First-principles data

BEEF-vdW predicts that a (110) film of MnPt2Al (~12 Å thick) (remark: not the ground state) has a net moment of 1.06 μB/atom.

r2SCAN+rVV10 gives CsLiBeCl4 (P21/m) a field gradient Vzz (Cs) of 1.88 ×10²¹ V/m², a field gradient's asymmetry (Cs) of 0.70, a quadrupole coupling size (Cs) of 0.156 MHz, a highest NQR line (Cs) of 0.032 MHz, a field gradient Vzz (Li) of -0.017 ×10²¹ V/m² and a field gradient's asymmetry (Li) of 0.98.

r2SCAN+rVV10 gives C10H10Cl6OZr (P-1) an energy of formation of -0.56 eV/atom.

r2SCAN gives KBe2BO3Br2 (R32) an energy of formation of -2.47 eV/atom.

r2SCAN predicts that SnIrS (P2_1/c) has a volume of 19.0 Å³/atom.

r2SCAN predicts that the (01-12) surface of Sc2SeS (R3m) has a surface energy of 0.93 J/m2.

r2SCAN shifted to the HSE06 gap predicts that BaSn2IF5 (Pmma) has an onset of direct absorption at 1 per μm of 3.66 eV, a calculated onset above band gap of 0.27 eV, an onset of direct absorption at 10 per μm of 4.10 eV, a direct absorption at 589 nm of 0.00 per μm and an efficiency of an ideal solar cell 0.5 μm thick by direct absorption of 0.7 %.

r2SCAN gives RbKCu2C4 (P-4m2) (1/1 SL) (remark: doubtful) a hole mass (harmonic mean over directions) of 1.103 m_e.

r2SCAN+rVV10 predicts that a random alloy of Cu2HgSnTe2S2 (I-42m) has a mean nearest neighbour distances (Cu–Te) of 2.58 Å, a mean nearest neighbour distances (Cu–S) of 2.30 Å, a mean nearest neighbour distances (Hg–Te) of 2.80 Å, a mean nearest neighbour distances (Hg–S) of 2.61 Å, a mean nearest neighbour distances (Sn–Te) of 2.76 Å and a mean nearest neighbour distances (Sn–S) of 2.48 Å.

r2SCAN gives Ba6InSn2 (Immm) a net moment of 0.25 μB/atom.

Meep, on r2SCAN gives ErZr2TaRu4 (P4/mmm) a wire-grid extinction ratio at 365 nm of 43.7 dB and a wire-grid transmittance at 365 nm of 62 %.

r2SCAN gives Fr2AgPbF6 (Fm-3m) a net moment of 0.00 μB/atom.